Hf8V (space group I4/mmm, tetragonal) | PBEsol | ρ_calc: 13.37 g/cm³ | mean distance to the closest neighbouring atom: 2.910 Å | cell parameter a: 10.84 Å | cell parameter along the c axis: 3.127 Å | average distance from the Hf site to the atoms in its nearest-neighbour shell: 3.125 Å
SrAs2O6 (space group P-31m, trigonal), As-site Mo | r2SCAN with HSE06 band edges | number of unpaired spins in charge state +1: 0.00 | number of unpaired spins in charge state 0: 1
PbS3 (space group P21/m, monoclinic) | r2SCAN+rVV10 | shortest S–X distance (X in the first shell): 1.888 Å | longest center-to-vertex distance in the S coordination polyhedron: 2.956 Å
Sc7Ru2Te2 (space group Imm2, orthorhombic) | r²SCAN | Te 5p PDOS per atom integrated over occupied states: 4.6 | centroid of the occupied Te 5p PDOS (EF = 0): -4.19 eV
BaGaF5 (space group P212121), F vacancy, site 4a at 0.12 0.65 0.17, in the growth that favours it most | r2SCAN with HSE06 band edges (remark: further charges may be stable) | formation energy in the +1 charge state with the Fermi level at the valence band maximum: -4.73 eV | formation energy in the 0 charge state with the Fermi level at the valence band maximum: 1.87 eV | formation energy in the -1 charge state with the Fermi level at the valence band maximum: 8.31 eV
SrAl2(110) (space group Imma, orthorhombic), outermost layer Al, subsurface Sr | r²SCAN | direction-averaged surface stress (tensile positive): -0.3 N/m
Sr2YCu4O8 (space group Cmmm, orthorhombic) | r²SCAN | dNN(Cu–O): 1.81 Å | dNN(Y–O): 2.37 Å | dNN(Sr–O): 2.69 Å
Ba2CaYCo8O14 (space group P1, triclinic) | r2SCAN+U | mean net atomic charge of Ba from Bader analysis: 1.60 e | mean net atomic charge of Ca from Bader analysis: 1.61 e | mean net atomic charge of Y from Bader analysis: 2.25 e | mean net atomic charge of Co from Bader analysis: 1.39 e | mean net atomic charge of O from Bader analysis: -1.30 e
C8H5FO4 (space group P21/m, monoclinic) | r2SCAN+rVV10 | conduction-band effective mass 7° off the bc-plane normal: 2.5 mₑ | electron effective mass me* along the b direction: 3.1 mₑ | me* (7° from [001]): 3.4 mₑ
InAlF6 (space group C2/m) | r2SCAN+rVV10 | In 5s PDOS per atom integrated over occupied states: 0.4 | occupied In 5s band center relative to the valence band maximum: -4.39 eV | In 5p PDOS per atom integrated over occupied states: 0.5 | occupied In 5p band center relative to the valence band maximum: -2.74 eV | Al 3p PDOS per atom integrated over occupied states: 0.5 | occupied Al 3p band center relative to the valence band maximum: -2.89 eV
La2Ta2O7F2 (space group C2/m, monoclinic), electrons | HSE06 + SOC | thermoelectric power at 600 K and a carrier density of 1e+18 cm⁻³: -739 uV/K | thermoelectric power at 600 K and a carrier density of 1e+19 cm⁻³: -540 uV/K | thermoelectric power at 600 K and a carrier density of 1e+20 cm⁻³: -343 uV/K | thermoelectric power at 600 K and a carrier density of 1e+21 cm⁻³: -143 uV/K
RbSb2 (space group C2/m, monoclinic), Sb-site N, 4i site, fractional coordinates 0.1, 0, 0.61, growth regime where this defect forms most readily | r2SCAN+rVV10 with HSE06 band edges (remark: further charges may be stable) | formation energy in the 0 charge state with the Fermi level at the valence band maximum: 2.97 eV | formation energy in the -1 charge state with the Fermi level at the valence band maximum: 3.87 eV | formation energy in the -2 charge state with the Fermi level at the valence band maximum: 4.68 eV
Sr2Ag3Sn2 (space group C2/m) | r²SCAN | Sr 4d projected DOS at the Fermi level (states/eV per Sr atom): 0.27 | Ag 4d projected DOS at the Fermi level (states/eV per Ag atom): 0.030 | Sn 5s projected DOS at the Fermi level (states/eV per Sn atom): 0.022 | Sn 5p projected DOS at the Fermi level (states/eV per Sn atom): 0.36
Mg2GeSiN4 (space group Pmn21) | r2SCANh | electronic contribution to the dielectric constant: 4.25 | frequency of the softest optical mode at the Brillouin-zone center: 171 cm⁻¹ | top of the phonon spectrum at Γ with the LO–TO correction applied: 975 cm⁻¹
LaTiTaGe2 (space group I-4m2, tetragonal) | r²SCAN | ρλ product along the least favorable axis: 22.2 ×10⁻¹⁶ Ω m²
Sr3MgGeN4 (space group Pnna, orthorhombic) | HSE06 | computed direct band gap: 2.58 eV | computed band gap including spin-orbit coupling: 2.58 eV